DFT results

Crystal; Space group; System; Theory; Band gap of the bands used, in HSE06 with spin-orbit coupling [eV]
Zn2AsI; I-42d, No. 122; -; r²SCAN's bands fitted to HSE06's (with spin-orbit coupling); 2.06
AlHg2CuTe4; I-42m, No. 121; temperature: 600, bands: hse06, carriers: electrons, doping: 19; r²SCAN's bands fitted to HSE06's (with spin-orbit coupling); 0.73
antiperovskite Ca3SbN; -; -; r²SCAN's bands fitted to HSE06's (with spin-orbit coupling); 0.95
GeSiTe3; C2, No. 5; temperature: 600, bands: hse06, carriers: electrons, doping: 19; r²SCAN's bands fitted to HSE06's (with spin-orbit coupling); 1.44